Simulation summary

Task: estimate the r²SCAN result for Pd5Ga2 in Pnma.
Answer: energy above the hull (EAH) 1 meV atom⁻¹, cohesive energy 4.31 eV/atom, DOS at EF 0.25 per eV per atom, γ_band 4.13 mJ/(mol K²) and calculated density 10.86 g/cc